Calculated properties

| Crystal | Symmetry | Functional | Result |
|---|---|---|---|
| ordered AgGa₀.₅Al₀.₅O₂ | No. 82 | CAM-B3LYP | cell volume 211.9 Å³; number of atoms in the cell 16 |
| CFe₃Li | No. 221 | SevenNet-0 (machine-learned potential) | cell volume (5 atoms) 54.67 Å³ |
| Co₂Nb₂TaZr | No. 42 | DFT-r2SCAN | cell volume 383.0 Å³; number of formula units Z 4 |
| Nb₅RuTa₄ | No. 123 | DFT-r2SCAN | cell volume (Z = 1) 175.4 Å³ |
| Au₂CaGeS₄ | No. 23 | DFT-HSE06 | cell volume (Z = 2) 405.3 Å³; volume per atom 25.33 Å³ |
| Ge₈TaV₃ | No. 71 | DFT-r2SCAN | cell volume (24 atoms) 358.3 Å³; volume per atom 14.93 Å³ |
| Al₂BaO₆Pb | No. 155 | DFT-PBE | cell volume (hexagonal axes, Z = 3) 350.9 Å³ |
| Bi2O2Se | I4/mmm | DFT-HSE06 | cell volume 183.9 Å³; number of formula units Z 2; volume per atom 18.39 Å³ |